First-principles data

| Compound | Space group | System | Theory | Result |
|---|---|---|---|---|
| K2CeAu2Se4 | C2/m | - | r2SCAN+rVV10 | energy above hull (E_hull) 57 meV/atom; cohesive energy of the solid 3.88 eV per atom; crystallographic density Dx 6.57 g/cm^3; energy of formation including the spin-orbit interaction -1.144 eV per atom |
| orthorhombic Ba₂Ga₂O₅ | No. 74 | - | r²SCAN | V/N 14.4 A^3/atom |
| La3FeAl2O9 | Cmmm | -1.6% uniaxial strain along [010] | r²SCAN | unit cell dimension a 5.424 Å; cell parameter along the b axis 15.98 Å; lattice constant c 3.856 Å; crystallographic density Dx 6.661 g/cm^3; average nearest-neighbor distance ⟨dNN⟩ 2.034 Å; minimum distance from La to its nearest neighbors 2.602 Å |
| TaNbGaC | P-3m1 | - | r²SCAN | reflectance dip wavelength 530 nm; dip reflectance 46 % |